r²SCAN run on Li2PbCl4 in I-42d finished: CBM effective mass = 0.98 m0
r2SCAN+rVV10 run on Cs3HF2 in I4/mmm finished: CBM effective mass = 0.66 m0
rev-vdW-DF2 run on HfTi2C3 in P3m1 finished: CBM effective mass = 0.54 m0
r²SCAN run on VCu2RbS4 in Ama2 finished: CBM effective mass = 4.80 m0
r²SCAN run on MgZn2Hg3Se4Te2 in Cm finished: CBM effective mass = 0.08 m0
PBEsol run on TlNaS5 in Cm finished: CBM effective mass = 0.57 m0
PBEsol run on zinc-blende aluminum nitride finished: CBM effective mass = 0.37 m0
r2SCAN+rVV10 run on Ir3P3I5Cl in P31m (remark: doubtful: the gap is so narrow that the bands may be inverted) finished: CBM effective mass = 0.39 m0
r2SCAN+rVV10 run on C16H13NO4 in P-1 finished: CBM effective mass = 24.00 m0
r2SCAN+rVV10, without spin-orbit coupling, over all directions run on In4BaTe7 in Pmn21 finished: CBM effective mass = 0.38 m0
r2SCAN+U run on AgCuNiF6 in P-31c finished: CBM effective mass = 6.80 m0
r2SCAN+U run on MnAgF6 in I4/mmm finished: CBM effective mass = 0.75 m0
r2SCAN+rVV10 run on C6H8Li2O4 in P-1 finished: CBM effective mass = 17.00 m0
GAM run on C12H8O2S in C2/c finished: CBM effective mass = 3.90 m0
r2SCAN+U+rVV10 run on MnSO4·5H2O in P-1 finished: CBM effective mass = 0.50 m0
r²SCAN run on PbNaK2F8 in P2/m finished: CBM effective mass = 13.00 m0
r2SCAN+rVV10 run on C12H6F2N2O2 in P-1 finished: CBM effective mass = 3.20 m0
r2SCAN+rVV10 run on C6H6O7 in P212121 finished: CBM effective mass = 8.10 m0
r²SCAN run on Cs2SF6 in P-3m1 finished: CBM effective mass = 1.60 m0
r2SCAN+D3(BJ) run on CoAsO4 in C2/m, 2D form, thickness of 4 layers finished: CBM effective mass = 0.85 m0
PBEsol run on SnPb3Te4 in C2/m, +0.5% equibiaxial strain in (001) (remark: doubtful) finished: CBM effective mass = 0.12 m0
r2SCAN+rVV10 run on NaNH3I in P21/m finished: CBM effective mass = 0.35 m0
r2SCAN+rVV10 run on C13H12AgN3O3 in P-1 finished: CBM effective mass = 5.40 m0
r2SCAN+rVV10 run on C3H8INO2 in P21/c finished: CBM effective mass = 8.00 m0